First-principles data

formula, symmetry, system, method, remark, result
triclinic C18H16CuNa2O16, "P-1, #2", -, r²SCAN+rVV10, -, molecular-field ordering temperature 0.20 K; paramagnetic Curie temperature θ_p 0.20 K; total magnon bandwidth W_mag 0.21 meV
NpSbTe4, C2/m, -, r²SCAN+rVV10, -, average partial charge on neptunium by Bader partitioning 1.65 e; average partial charge on antimony by Bader partitioning 0.63 e; average partial charge on tellurium by Bader partitioning -0.57 e
Ta2Mo3W3, Pmmm, 1 + 1 superlattice, PET-OMAD-S (machine-learned potential), -, E_f -0.09 eV per atom
BaLaAgSeS2, Cmcm, -, r²SCAN and r²SCAN+rVV10, -, static k value 14.9
hexagonal Zr5Ge3B, "P63/mcm, #193", -, r²SCAN, -, color coordinate L* 76; color coordinate a* -3; CIE 1976 b* coordinate 1; C*_ab 3
rhombohedral La6CoPdPt2, "R3, #146", -, r²SCAN, -, nearest-neighbour La–Co distance 2.82 Å; nearest-neighbour Pd–Pt distance 2.89 Å; nearest-neighbour La–Pt distance 2.93 Å
orthorhombic CdZn3Se4, "Amm2, #38", "nitrogen at the selenium position (NSe), Wyckoff position 2b at (0.5, 0, 0.86)", HSE, further charges may be stable, acceptor ionization energy (0/-) 0.09 eV; E_c − ε(0/-) 1.94 eV
monoclinic Li5ReO6, "C2/m, #12", "lithium vacancy (VLi), Wyckoff position 4h (0, 0.17, 0.5), at the chemical potential limit most favourable to the defect", r²SCAN with HSE06 band edges, -, formation energy with the Fermi level at midgap 1.51 eV
cubic MoCrMn4, "F-43m, #216", -, r²SCAN, -, color coordinate L* 80; color coordinate a* 0.00; CIE 1976 b* coordinate -1; C*_ab 1
triclinic C12H44N4O16P4, "P-1, #2", -, r²SCAN+rVV10, -, E_f -0.76 eV per atom
monoclinic YCuW2O8, "P2/c, #13", for T = 300 K, r²SCAN, -, "median v_g (heat carriers, highest-κ direction) 1.7 km/s; median τ of heat-carrying phonons along the κ_max direction 2.8 ps"
monoclinic C15H14O5, "P21, #4", -, HSE, -, calculated VBM–CBM gap 4.18 eV
tetragonal Y5RhTe4, "I4/mmm, #139", -, r²SCAN+rVV10, -, yttrium 4d occupation number per atom 2.1; E_F-referenced center of mass of the occupied Y 4d partial DOS -2.94 eV; rhodium 4d occupation number per atom 8.4; E_F-referenced center of mass of the occupied Rh 4d partial DOS -2.70 eV; tellurium 5s occupation number per atom 1.6; E_F-referenced center of mass of the occupied Te 5s partial DOS -12.49 eV
Nb6TlIn, Pm-3, 1 + 1 superlattice, HSE, doubtful: it includes the strain energy of another functional's geometry, E_f 0.03 eV per atom
Rb2Sr(TeO3)2, R-3m, -, r²SCAN, -, electron density-of-states effective mass 6.5 m0; N_c at 300 K 4.2e+20 cm^-3; energy separation to the next conduction band 0.46 eV; effective mass (holes) 6.4 m0; hole density-of-states effective mass 13 m0; effective DOS N_v (T = 300 K) 1.2e+21 cm^-3
monoclinic Cr2Ni6Pt, "C2/m, #12", -, r²SCAN, -, average partial charge on chromium by Bader partitioning 0.92 e; average partial charge on nickel by Bader partitioning -0.15 e; average partial charge on platinum by Bader partitioning -0.94 e
tetragonal AgCu2PS4, "I-42m, #121", "magnesium at the copper position (MgCu), at the defect's most favorable μ limit", r²SCAN with HSE06 band edges, further charges may be stable, formation energy with the Fermi level at midgap 1.19 eV
orthorhombic YAu, "Cmcm, #63", -, r²SCAN, -, color coordinate L* 82; color coordinate a* -5; CIE 1976 b* coordinate 13; C*_ab 14
Pd4CuSn, C2/m, -, r²SCAN, -, spectral reflectance R(λ) at 450 nm 52 %; spectral reflectance R(λ) at 550 nm 57 %; spectral reflectance R(λ) at 633 nm 61 %; spectral reflectance R(λ) at 650 nm 63 %
tetragonal La2Zn3Al5, "P-4m2, #115", -, r²SCAN, -, ρλ figure of merit along the worst transport axis 47.1 ×10⁻¹⁶ Ω m²
trigonal Sn2TiS4Se2, "P3m1, #156", -, rev-vdW-DF2, -, volume 22.8 Å^3/atom
ZnIn2Te4, I-4, -, r²SCAN + spin-orbit coupling, -, valence-band split-off energy 0.81 eV; spin-splitting energy ΔE (VB) 2 meV; valence-band spin-splitting constant 0.21 eV Å; spin-splitting energy ΔE (CB) 2 meV; conduction-band spin-splitting coefficient α 0.28 eV Å
monoclinic Sn3S2Br2, "C2/m, #12", -, r²SCAN+rVV10, -, volume 28.3 Å^3/atom
rhombohedral CuTaF6, "R-3, #148", -, r²SCAN + spin-orbit coupling, "The undoped crystal's own electrons and holes change the coefficient by 10 μV/K or more up to 10¹⁹ per cm³ at 900 K, and the second set's often at heavier doping and lower temperature too. Those values hang on the gap, and on giving electrons and holes the same relaxation time. r2SCAN usually makes a gap too narrow. HSE06 gives these bands a gap of 2.69 eV; The holes are so heavy that they may hop rather than move in bands, which the calculation assumes", equilibrium electron-hole pair density of the undoped crystal at 600 K 4.2e+16 cm^-3; equilibrium electron-hole pair density of the undoped crystal at 900 K 3.5e+18 cm^-3